- CaMnCl6 [C2, #5]: r²SCAN+SOC magnetic polarization J (spin only) 0.17 T
- ordered Hf0.8Ti0.2N [I4/m, #87]: PBEsol V/N 11 A^3/atom